Formula; Symmetry; Functional; Volume of the conventional unit cell (4 atoms) [Å³]
Zn₂PBr; P-4m2; DFT (r2SCAN); 92.80